Calculations on Ni3RhO6 [#148] with r2SCAN+U yield an energy above the convex hull of 137 meV per atom, a DOS at the Fermi level of 0.39 per eV per atom, a Sommerfeld parameter γ from the bare DOS at EF of 9.3 mJ/(mol K²) and a ρ_calc of 6.10 g/cm^3.
Calculations on In3Te4 [R-3m] with r2SCAN+rVV10 yield a theoretical density at a temperature of 300 K of 6.43 g/cm^3, a B_static of 31 GPa, an inverse compressibility at 0 K of 30 GPa, an inverse compressibility at room temperature of 25 GPa, an isobaric heat capacity at room temperature of 176.4 J/(mol K) and a specific heat capacity at room temperature of 0.206 J g⁻¹ K⁻¹.
Calculations on Li5URh6 [#65] with r2SCAN yield an energy above the convex hull of 14 meV per atom, an atomization energy per atom of 4.17 eV per atom, a DOS at the Fermi level of 0.47 per eV per atom, a Sommerfeld parameter γ from the bare DOS at EF of 13.3 mJ/(mol K²), a ρ_calc of 9.24 g/cm^3 and a spin-orbit-corrected formation energy per atom of -0.355 eV per atom.
With r2SCAN, we obtain for Nb6Mo3Fe [#11] an energy above the convex hull of 49 meV per atom, an atomization energy per atom of 6.06 eV per atom, a DOS at the Fermi level of 0.70 per eV per atom, a Sommerfeld parameter γ from the bare DOS at EF of 16.6 mJ/(mol K²) and a ρ_calc of 9.03 g/cm^3.
With r2SCAN, we obtain for YZnPO [#166] a constant-volume heat capacity at 50 K of 17.6 J/(mol K), a constant-volume heat capacity at 100 K of 45.2 J/(mol K), a constant-volume heat capacity at 200 K of 75.2 J/(mol K), a constant-volume heat capacity at 298 K of 86.8 J/(mol K), a constant-volume heat capacity at 600 K of 96.4 J/(mol K) and a constant-volume heat capacity at 1000 K of 98.4 J/(mol K).
With PET-OMAD-S (machine-learned potential), we obtain for CaO [#194] a lowest zone-centre optic mode frequency (negative when imaginary) of 178.6 1/cm, an average linear thermal expansion coefficient at room temperature of 9.476 10⁻⁶/K, an α⊥c(300 K) of 5.050 10⁻⁶/K, a linear thermal expansion coefficient parallel to the c axis at room temperature of 18.33 10⁻⁶/K, a Grüneisen coefficient at a temperature of 300 K of 1.198 and a heat capacity Cp at room temperature of 42.66 J/(mol K). Experimentally, CaO (Fm-3m) has a linear thermal expansion coefficient of 13 10⁻⁶/K (ceramic, 298 to 673 K, 96.3% dense), a linear thermal expansion coefficient of 13.8 10⁻⁶/K (273 to 1973 K) and a Grüneisen parameter of 1.35 (300 K). Experimentally, CaO (cubic, Fm-3m) has a linear thermal expansion coefficient of 12.6 10⁻⁶/K. Experimentally, CaO (lime, Fm-3m) has a heat capacity of 42.8 J/(mol K) (298 K).
Calculations on Ti2TcCo [#225] with r2SCAN+DMFT at 600 K with a fixed double counting yield a spectral weight on magnetic ions normalised to the total at the poorer edge of the DMFT energy gap, assigned 0 if there is no gap or a broad band sets it of 0.00 % and an electronic heat capacity coefficient by DMFT of 4.96 mJ/(mol K²).
Calculations on WCrAl2 [#99] with r2SCAN yield an energy above the convex hull of 132 meV per atom, an atomization energy per atom of 4.72 eV per atom, a DOS at the Fermi level of 0.40 per eV per atom, a Sommerfeld parameter γ from the bare DOS at EF of 3.76 mJ/(mol K²), a ρ_calc of 8.52 g/cm^3 and a spin-orbit-corrected formation energy per atom of -0.046 eV per atom.
With r2SCAN+U+rVV10, we obtain for C4H6NiO6 [#14] a vibrational entropy S_vib at T = 50 K of 14 J/(mol K), a vibrational entropy S_vib at T = 100 K of 49 J/(mol K), a vibrational entropy S_vib at T = 200 K of 126 J/(mol K), a vibrational entropy S_vib at T = 298 K of 190 J/(mol K), a vibrational entropy S_vib at T = 600 K of 352 J/(mol K) and a vibrational entropy S_vib at T = 1000 K of 512 J/(mol K).
Calculations on Ba2SrCaTe4 [P2/m] with r2SCAN+rVV10 yield a constant-volume heat capacity at 50 K of 112.0 J/(mol K), a constant-volume heat capacity at 100 K of 168.8 J/(mol K), a constant-volume heat capacity at 200 K of 191.2 J/(mol K), a constant-volume heat capacity at 298 K of 196.0 J/(mol K), a constant-volume heat capacity at 600 K of 198.4 J/(mol K) and a constant-volume heat capacity at 1000 K of 199.2 J/(mol K).
With r2SCAN+rVV10, we obtain for Sr3In2Bi3 [#63] an energy above the convex hull of 123 meV per atom, an atomization energy per atom of 3.04 eV per atom, a DOS at the Fermi level of 0.21 per eV per atom, a Sommerfeld parameter γ from the bare DOS at EF of 4.08 mJ/(mol K²), a ρ_calc of 6.89 g/cm^3 and a spin-orbit-corrected formation energy per atom of -0.688 eV per atom.
With PBEsol+DMFT, we obtain for NiPtAl2 [P4/mmm] (+4.5% shear strain between [100] and [001]) an electronic specific heat coefficient of 4.220 mJ/(mol K²).
Calculations on TiV3C4 [Pm-3m] with r2SCAN yield an average linear thermal expansion coefficient at room temperature of 6.874 10⁻⁶/K, a Grüneisen coefficient at a temperature of 300 K of 1.975, a heat capacity Cp at room temperature of 142.72 J/(mol K) and an entropy at 298.15 K of 112.08 J/(mol K).
Calculations on Ca3N2 [#194] with PBEsol yield a lowest zone-centre optic mode frequency (negative when imaginary) of 83.63 1/cm, an average linear thermal expansion coefficient at room temperature of 7.969 10⁻⁶/K, an α⊥c(300 K) of 6.640 10⁻⁶/K, a linear thermal expansion coefficient parallel to the c axis at room temperature of 10.63 10⁻⁶/K, a Grüneisen coefficient at a temperature of 300 K of 0.888 and a heat capacity Cp at room temperature of 108.25 J/(mol K). As measured, Ca3N2 (Ia-3) has a heat capacity of 110.88 J/(mol K) (298.15 K).
With r2SCAN, we obtain for Y11Rh4In9 [Cmmm] an energy above the convex hull of 0.0 meV per atom, an atomization energy per atom of 4.47 eV per atom, a DOS at the Fermi level of 0.50 per eV per atom, a Sommerfeld parameter γ from the bare DOS at EF of 28.6 mJ/(mol K²) and a ρ_calc of 6.91 g/cm^3.
Calculations on Sc2ZrTiCo4 [#123] (+1.2% (100) biaxial strain) with PBEsol+DMFT yield an electronic specific heat coefficient of 36.184 mJ/(mol K²).
With r2SCAN, we obtain for Rb2Zr3OF12 [R-3m] a vibrational entropy S_vib at T = 50 K of 41 J/(mol K), a vibrational entropy S_vib at T = 100 K of 128 J/(mol K), a vibrational entropy S_vib at T = 200 K of 302 J/(mol K), a vibrational entropy S_vib at T = 298 K of 443 J/(mol K), a vibrational entropy S_vib at T = 600 K of 727 J/(mol K) and a vibrational entropy S_vib at T = 1000 K of 950 J/(mol K).
With r2SCAN, we obtain for Ca3Pd9GeB2 [#164] an energy above the convex hull of 71 meV per atom, an atomization energy per atom of 4.58 eV per atom, a DOS at the Fermi level of 0.35 per eV per atom, a Sommerfeld parameter γ from the bare DOS at EF of 12.3 mJ/(mol K²) and a ρ_calc of 7.63 g/cm^3.
With harmonic phonons (r2SCAN+U, with PBEsol+U's Born charges), we obtain for Cu3MgV4O14 [#1] a r2SCAN+U vibrational entropy S_vib at 298 K of 442 J/(mol K), a r2SCAN+U harmonic constant-volume heat capacity at 298 K of 400 J/(mol K), a lowest phonon frequency at cell-doubling wave vectors (r2SCAN+U, negative if imaginary) of 47 1/cm, a ratio of upper to lower edge of the lowest phonon band gap (r2SCAN+U, 1 if no gap) of 1.02, a max. phonon frequency at q = 0 (r2SCAN+U, without NAC) of 992 1/cm and a wavenumber of the largest imaginary mode at the r²SCAN+U level (written as negative, 0 if absent) of 0 1/cm.
With r2SCAN, we obtain for La3RuSn [P-1] an energy above the convex hull of 56 meV per atom, an atomization energy per atom of 4.85 eV per atom, a DOS at the Fermi level of 0.75 per eV per atom, a Sommerfeld parameter γ from the bare DOS at EF of 8.80 mJ/(mol K²), a ρ_calc of 7.15 g/cm^3 and a spin-orbit-corrected formation energy per atom of -0.575 eV per atom.
Calculations on ErMn2 [Cmcm] with r2SCAN yield an energy above the convex hull of 11 meV per atom, a DOS at the Fermi level of 0.75 per eV per atom, a Sommerfeld parameter γ from the bare DOS at EF of 5.28 mJ/(mol K²), a ρ_calc of 7.89 g/cm^3 and a total mag. moment w/o 4f contribution of 0.00 μB per formula unit. Experimentally, ErMn2 (MgZn2 type, P63/mmc) has a density of 8.83 g/cm³ (X-ray density, X-ray powder diffraction).
Calculations on Ga3BN2P2 [P-4m2] with PET-OMAD-S (machine-learned potential) yield a lowest zone-centre optic mode frequency (negative when imaginary) of 117.7 1/cm, an average linear thermal expansion coefficient at room temperature of 4.536 10⁻⁶/K, a Grüneisen coefficient at a temperature of 300 K of 0.811, a heat capacity Cp at room temperature of 150.40 J/(mol K) and an entropy at 298.15 K of 144.80 J/(mol K).
Calculations on PdPtAgSn [#216] with r2SCAN yield an energy above the convex hull of 62 meV per atom, an atomization energy per atom of 4.31 eV per atom, a DOS at the Fermi level of 0.37 per eV per atom, a Sommerfeld parameter γ from the bare DOS at EF of 3.48 mJ/(mol K²), a ρ_calc of 13.04 g/cm^3 and a spin-orbit-corrected formation energy per atom of -0.305 eV per atom.
With r2SCAN, we obtain for Ag2Au3Al2 [#12] an energy above the convex hull of 101 meV per atom, an atomization energy per atom of 3.48 eV per atom, a DOS at the Fermi level of 0.26 per eV per atom, a Sommerfeld parameter γ from the bare DOS at EF of 4.20 mJ/(mol K²), a ρ_calc of 11.73 g/cm^3 and a spin-orbit-corrected formation energy per atom of -0.179 eV per atom.